{"formula": "HfZr5", "sg": "Cmmm", "xc": "DFT (r2SCAN)", "width of the energy range where the principal components of Re ε differ in sign [eV]": 0.00, "mean imaginary dielectric constant ε₂ due to interband transitions at wavelengths of 800 to 2500 nm": 29}
{"formula": "LaMnGaO5", "sg": "Pbam", "xc": "r²SCAN+U", "average volume of lanthanum atoms by Bader partitioning [Å3]": 17.3, "average volume of manganese atoms by Bader partitioning [Å3]": 6.7, "average volume of gallium atoms by Bader partitioning [Å3]": 8.3, "average volume of oxygen atoms by Bader partitioning [Å3]": 12.6}